When GaSc<sub>2</sub>YN<sub>4</sub> [Cmmm, no. 65] (under biaxial strain of -2.4% in the (001) plane) is calculated with r²SCAN, the strain energy is 18.19 meV per atom and the ⟨σ<sub>∥</sub>⟩ (tension positive) is -10.37 GPa.

We ran r²SCAN on Ta<sub>2</sub>Ba<sub>2</sub>O<sub>7</sub> [Imma, no. 74] (shear strain of +3.6% between the [001] and [010] directions) and found that its strain energy is 6.026 meV per atom and its tangential stress is 3.616 GPa.

We ran r²SCAN on Zr3N4 [R-3m] (-0.8% biaxial strain in the (0001) plane) and found that its strain energy is 2.496 meV per atom and its ⟨σ<sub>∥</sub>⟩ (tension positive) is -3.881 GPa.

We ran LDA on AuCa<sub>2</sub>O<sub>2</sub>I [R-3m, no. 166] ((10-10)-plane biaxial strain: +1.5%, cell clamped out of plane) and found that its strain energy is 3.903 meV per atom and its ⟨σ<sub>∥</sub>⟩ (tension positive) is 2.099 GPa.

We ran PET-OMat-S (machine-learned potential) on PtCu3 [Pmm2] (-2% uniaxial strain along [010]) and found that its strain energy is 3.323 meV per atom and its uniaxial tensile stress (negative in compression) is -4.095 GPa.

We ran r²SCAN on ScSbO<sub>4</sub> [Cmmm, no. 65] (under biaxial strain of -2% in the (010) plane) and found that its strain energy is 19.37 meV per atom and its ⟨σ<sub>∥</sub>⟩ (tension positive) is -13.19 GPa.

When Cd<sub>4</sub>S<sub>2</sub>SeTe [P3m1, no. 156] (ε_[0001] = -2%, uniaxial) is calculated with MACE-MPA-0 (machine-learned potential), the strain energy is 1.960 meV per atom and the uniaxial tensile stress (negative in compression) is -1.032 GPa.

We ran r²SCAN on SnGe3Si6 [Imm2] (+3% biaxial strain in the (100) plane, other dimensions held) and found that its strain energy is 24.12 meV per atom and its ⟨σ<sub>∥</sub>⟩ (tension positive) is 5.448 GPa.

We ran GFN1-xTB (tight binding) on TiSi<sub>3</sub>C<sub>4</sub> [P3m1, no. 156] (ε_[1-100] = +0.8%, uniaxial) and found that its strain energy is 0.663 meV per atom and its uniaxial tensile stress (negative in compression) is 2.357 GPa.

When α-SnS (under biaxial strain of +1.2% in the (010) plane) is calculated with vdW-DF-cx (remark: doubtful: it relaxed to a cell whose proportions differ from the given one's by over 8%), the strain energy is 1.245 meV per atom and the ⟨σ<sub>∥</sub>⟩ (tension positive) is 0.706 GPa.

We ran CHGNet 0.3.0 (machine-learned potential) on SnCuNi<sub>2</sub> [Fm-3m, no. 225] (under biaxial strain of -3% in the (111) plane) and found that its strain energy is 11.40 meV per atom and its ⟨σ<sub>∥</sub>⟩ (tension positive) is -4.421 GPa.

When GaAgP<sub>2</sub>Se<sub>6</sub> [P-31c, no. 163] ((0001)-plane biaxial strain: +1%, cell clamped out of plane) is calculated with rev-vdW-DF2, the strain energy is 1.605 meV per atom and the ⟨σ<sub>∥</sub>⟩ (tension positive) is 1.155 GPa.